[r²SCAN] IrPdSn2 (space group Pmc21): Sn 5p orbital occupancy per atom = 2.5, occupied Sn 5p band center relative to the Fermi level = -3.56 eV
[r²SCAN] monoclinic HoCuW2O8 (space group No. 13): O 2p orbital occupancy per atom = 4.9, band center ε_2p − E_VBM of occupied O states = -5.13 eV
[r²SCAN] tetragonal AgAu2 (space group No. 141): Ag 4d orbital occupancy per atom = 9.9, occupied Ag 4d band center relative to the Fermi level = -4.59 eV, Au 5d orbital occupancy per atom = 9.8, occupied Au 5d band center relative to the Fermi level = -4.30 eV
[r²SCAN] tetragonal Ca2CuAl7 (space group No. 115): Cu 3d orbital occupancy per atom = 9.7, occupied Cu 3d band center relative to the Fermi level = -3.26 eV, Al 3p orbital occupancy per atom = 2.5, occupied Al 3p band center relative to the Fermi level = -3.08 eV
[r²SCAN] tetragonal Ti3VNi12 (space group No. 123): Ti 3d orbital occupancy per atom = 3.0, occupied Ti 3d band center relative to the Fermi level = -3.28 eV, V 3d orbital occupancy per atom = 3.9, occupied V 3d band center relative to the Fermi level = -2.69 eV, Ni 3d orbital occupancy per atom = 8.8, occupied Ni 3d band center relative to the Fermi level = -2.60 eV
[r²SCAN] monoclinic GaAl(PO4)2 (space group No. 5): P 3p orbital occupancy per atom = 1.0, band center ε_3p − E_VBM of occupied P states = -4.98 eV, O 2p orbital occupancy per atom = 5.1, band center ε_2p − E_VBM of occupied O states = -2.56 eV
[r2SCAN+U] monoclinic AcWO4 (space group No. 15): O 2p orbital occupancy per atom = 4.8, band center ε_2p − E_VBM of occupied O states = -4.28 eV
[r²SCAN] Ni3Pb2Se2 shandite: Se 4p orbital occupancy per atom = 4.5, occupied Se 4p band center relative to the Fermi level = -4.15 eV
[r2SCAN+U+rVV10] monoclinic CdMnI4 (space group No. 12): Cd 4d orbital occupancy per atom = 10, band center ε_4d − E_VBM of occupied Cd states = -7.98 eV, Mn 3d orbital occupancy per atom = 5.3, band center ε_3d − E_VBM of occupied Mn states = -3.84 eV, I 5p orbital occupancy per atom = 5.5, band center ε_5p − E_VBM of occupied I states = -1.81 eV
[r2SCAN+rVV10] monoclinic Tl3CuTe2Se6 (space group No. 12): Tl 6s orbital occupancy per atom = 1.8, occupied Tl 6s band center relative to the Fermi level = -5.29 eV, Tl 6p orbital occupancy per atom = 1.1, Cu 3d orbital occupancy per atom = 9.7, occupied Cu 3d band center relative to the Fermi level = -1.78 eV, Te 5s orbital occupancy per atom = 2.0
[r²SCAN] rhombohedral Na4Np3TaN8 (space group No. 166): Np 6d orbital occupancy per atom = 1.8, occupied Np 6d band center relative to the Fermi level = -3.99 eV, Np 5f orbital occupancy per atom = 3.8, occupied Np 5f band center relative to the Fermi level = -1.76 eV, Ta 5d orbital occupancy per atom = 2.6, occupied Ta 5d band center relative to the Fermi level = -4.17 eV
[r2SCAN+U] K3Mg2PuCl9 (space group P-3m1): Cl 3p orbital occupancy per atom = 5.7, band center ε_3p − E_VBM of occupied Cl states = -5.95 eV